compound; space group; functional; remark; formation energy per atom [eV per atom]
monoclinic KZrAsO5; C2/c; r2SCAN+D3(BJ)-ATM; doubtful: it includes the strain energy of another functional's geometry; -2.5
orthorhombic Sr2As2S5; Pca21; DFT-r2SCAN; -; -1.2